Calculated properties

tetragonal intermetallic WCrIr2 in I4/mmm by DFT-r2SCAN -> ε_2^inter(3 eV) 31, ε_2^inter(5 eV) 13
MoNiPt2 in I4/mmm by DFT-r2SCAN -> ε_2^inter(3 eV) 28, ε_2^inter(5 eV) 7.9
tetragonal niobium iron germanide (NbFeGe) in P4/nmm by DFT-r2SCAN -> ε_2^inter(0.5 eV) 61, ε_2^inter(0.75 eV) 46, ε_2^inter(1 eV) 42, ε_2^inter(1.25 eV) 40, ε_2^inter(1.5 eV) 31, ε_2^inter(2 eV) 23
rhombohedral intermetallic Y3Pt8Zn in R3m by DFT-r2SCAN -> ε_2^inter(0.5 eV) 64, ε_2^inter(0.75 eV) 42, ε_2^inter(1 eV) 41, ε_2^inter(1.25 eV) 23, ε_2^inter(1.5 eV) 20, ε_2^inter(2 eV) 23
Ti2NbGe6 in C222 by DFT-r2SCAN -> ε_2^inter(0.5 eV) 42, ε_2^inter(0.75 eV) 34, ε_2^inter(1 eV) 30, ε_2^inter(1.25 eV) 26, ε_2^inter(1.5 eV) 29, ε_2^inter(2 eV) 28
hexagonal intermetallic SrLa2Zn6 in P6/mmm by DFT-r2SCAN -> ε_2^inter(0.5 eV) 92, ε_2^inter(0.75 eV) 43, ε_2^inter(1 eV) 35, ε_2^inter(1.25 eV) 31, ε_2^inter(1.5 eV) 21, ε_2^inter(2 eV) 11
Heusler Ru2MnGe by DFT-r2SCAN -> ε_2^inter(3 eV) 21, ε_2^inter(5 eV) 9.2
tetragonal barium zinc antimonide (BaZnSb2) in I4/mmm by r2SCAN+rVV10 -> ε_2^inter(3 eV) 19, ε_2^inter(5 eV) 9.5
tetragonal barium copper phosphide (Ba2Cu6P5) in I4/mmm by DFT-r2SCAN -> ε_2^inter(0.5 eV) 46, ε_2^inter(0.75 eV) 23, ε_2^inter(1 eV) 16, ε_2^inter(1.25 eV) 13, ε_2^inter(1.5 eV) 6.8, ε_2^inter(2 eV) 5.6
orthorhombic intermetallic ZrPt2Al4 in Pnma by DFT-r2SCAN -> ε_2^inter(0.5 eV) 66, ε_2^inter(0.75 eV) 38, ε_2^inter(1 eV) 22, ε_2^inter(1.25 eV) 18, ε_2^inter(1.5 eV) 19, ε_2^inter(2 eV) 19
monoclinic intermetallic Th2MgRuTl in P2_1/m by DFT-r2SCAN -> ε_2^inter(3 eV) 14, ε_2^inter(5 eV) 8.9
tetragonal strontium cobalt boride (SrCoB) in P4/nmm by r2SCAN+rVV10 -> ε_2^inter(0.5 eV) 38, ε_2^inter(0.75 eV) 22, ε_2^inter(1 eV) 29, ε_2^inter(1.25 eV) 16, ε_2^inter(1.5 eV) 9.2, ε_2^inter(2 eV) 8.3
orthorhombic intermetallic YSc3Rh in Pmmn by DFT-r2SCAN -> ε_2^inter(0.5 eV) 42, ε_2^inter(0.75 eV) 34, ε_2^inter(1 eV) 28, ε_2^inter(1.25 eV) 23, ε_2^inter(1.5 eV) 22, ε_2^inter(2 eV) 17
ScPt2Si3 in C2/m by DFT-r2SCAN -> ε_2^inter(0.5 eV) 48, ε_2^inter(0.75 eV) 30, ε_2^inter(1 eV) 22, ε_2^inter(1.25 eV) 18, ε_2^inter(1.5 eV) 15, ε_2^inter(2 eV) 17
CaSc2Pd4Ga in R-3m by DFT-r2SCAN -> ε_2^inter(0.5 eV) 95, ε_2^inter(0.75 eV) 53, ε_2^inter(1 eV) 27, ε_2^inter(1.25 eV) 12, ε_2^inter(1.5 eV) 9.0, ε_2^inter(2 eV) 7.7
rhombohedral intermetallic SrNiPdGa in R3m by DFT-r2SCAN -> ε_2^inter(3 eV) 6.5, ε_2^inter(5 eV) 3.6
orthorhombic intermetallic Sr2CuSn3 in Fmmm by DFT-r2SCAN -> ε_2^inter(0.5 eV) 23, ε_2^inter(0.75 eV) 18, ε_2^inter(1 eV) 15, ε_2^inter(1.25 eV) 12, ε_2^inter(1.5 eV) 15, ε_2^inter(2 eV) 23
monoclinic strontium palladium zirconium sulfide (SrPdZrS3) in P2_1/m by DFT-r2SCAN -> ε_2^inter(3 eV) 6.2, ε_2^inter(5 eV) 6.1
triclinic zinc phosphide (ZnP) in P-1 by DFT-r2SCAN -> ε_2^inter(3 eV) 15, ε_2^inter(5 eV) 16
tetragonal palladium tin antimonide (Pd9Sn2Sb) in P4/mmm by DFT-r2SCAN -> ε_2^inter(3 eV) 11, ε_2^inter(5 eV) 6.5
orthorhombic intermetallic Hf3Zn5 in Cmcm by DFT-r2SCAN -> ε_2^inter(0.5 eV) 55, ε_2^inter(0.75 eV) 50, ε_2^inter(1 eV) 44, ε_2^inter(1.25 eV) 36, ε_2^inter(1.5 eV) 29, ε_2^inter(2 eV) 14
orthorhombic intermetallic Ba3Au2Ga2 in Immm by DFT-r2SCAN -> ε_2^inter(3 eV) 4.7, ε_2^inter(5 eV) 6.4
monoclinic intermetallic Ba2Pt2In in C2/c by DFT-r2SCAN -> ε_2^inter(0.5 eV) 58, ε_2^inter(0.75 eV) 42, ε_2^inter(1 eV) 30, ε_2^inter(1.25 eV) 24, ε_2^inter(1.5 eV) 22, ε_2^inter(2 eV) 17
cubic rubidium lithium copper fluoride (RbLi4Cu3F12) in Im-3 by DFT-r2SCAN -> ε_2^inter(3 eV) 0.11, ε_2^inter(5 eV) 2.6
tetragonal intermetallic Ba4CdIn in P4/mmm by DFT-r2SCAN -> ε_2^inter(0.5 eV) 53, ε_2^inter(0.75 eV) 32, ε_2^inter(1 eV) 24, ε_2^inter(1.25 eV) 18, ε_2^inter(1.5 eV) 14, ε_2^inter(2 eV) 8.4
monoclinic intermetallic Ca4Ni2Ga3 in C2/m by DFT-r2SCAN -> ε_2^inter(0.5 eV) 68, ε_2^inter(0.75 eV) 43, ε_2^inter(1 eV) 35, ε_2^inter(1.25 eV) 23, ε_2^inter(1.5 eV) 17, ε_2^inter(2 eV) 12
orthorhombic intermetallic Ti6MnRu5 in Immm by DFT-r2SCAN -> ε_2^inter(0.5 eV) 17, ε_2^inter(0.75 eV) 11, ε_2^inter(1 eV) 6.1, ε_2^inter(1.25 eV) 11, ε_2^inter(1.5 eV) 22, ε_2^inter(2 eV) 39
RhAl2 in I4/mmm by DFT-r2SCAN -> ε_2^inter(0.5 eV) 0.00, ε_2^inter(0.75 eV) 0.07, ε_2^inter(1 eV) 0.82, ε_2^inter(1.25 eV) 2.2, ε_2^inter(1.5 eV) 8.4, ε_2^inter(2 eV) 13
tetragonal Al2 Cu1 Ir2 Pd1 Ti2 in P-4m2 by DFT-r2SCAN -> ε_2^inter(0.5 eV) 52, ε_2^inter(0.75 eV) 23, ε_2^inter(1 eV) 13, ε_2^inter(1.25 eV) 15, ε_2^inter(1.5 eV) 20, ε_2^inter(2 eV) 19
orthorhombic intermetallic Zr2PdPt in Pmn2_1 by DFT-r2SCAN -> ε_2^inter(0.5 eV) 62, ε_2^inter(0.75 eV) 42, ε_2^inter(1 eV) 31, ε_2^inter(1.25 eV) 29, ε_2^inter(1.5 eV) 25, ε_2^inter(2 eV) 20
orthorhombic intermetallic Ti2Pd2Pt in Cmcm by DFT-r2SCAN -> ε_2^inter(0.5 eV) 73, ε_2^inter(0.75 eV) 36, ε_2^inter(1 eV) 26, ε_2^inter(1.25 eV) 20, ε_2^inter(1.5 eV) 17, ε_2^inter(2 eV) 20
tetragonal intermetallic Ti3Co2Ag in P4/mmm by DFT-r2SCAN -> ε_2^inter(0.5 eV) 74, ε_2^inter(0.75 eV) 50, ε_2^inter(1 eV) 24, ε_2^inter(1.25 eV) 23, ε_2^inter(1.5 eV) 20, ε_2^inter(2 eV) 15